[DFT (r2SCAN)] Ca2Si9B36C (Cm): nearest-neighbour B–C distance = 1.64 angstrom, first-neighbor distance r(B–B) = 1.69 angstrom, nearest-neighbour Si–C distance = 1.81 angstrom, nearest-neighbour Si–B distance = 1.97 angstrom, first-neighbor distance r(Si–Si) = 2.35 angstrom, nearest-neighbour Ca–B distance = 2.76 angstrom
[DFT (r2SCAN)] SnInSr (P63/mmc): nearest-neighbour In–Sn distance = 2.93 angstrom, nearest-neighbour Sr–In distance = 3.27 angstrom, nearest-neighbour Sr–Sn distance = 3.47 angstrom